Fe₃O₄ in Cmcm, no. 63
functional: r²SCAN+U
heat capacity Cv at 50 K: 16.8 J/(mol K)
heat capacity Cv at 100 K: 53.2 J/(mol K)
heat capacity Cv at 200 K: 111.3 J/(mol K)
heat capacity Cv at 298 K: 139.3 J/(mol K)
heat capacity Cv at 600 K: 164.5 J/(mol K)
heat capacity Cv at 1000 K: 170.8 J/(mol K)
experiment: Fe3O4 (Fd-3m): heat capacity 147.23 J/(mol K) (298 K)

Nd₂PdGa₁₂ in P4/nbm, no. 125
functional: r2SCAN meta-GGA
convex hull distance ΔE_hull: 0.0 meV per atom
electronic density of states at the Fermi level N(EF): 0.24 per eV per atom
bare linear specific-heat coefficient γb: 8.5 mJ/(mol K²)
volumetric mass density: 7.17 g/cm3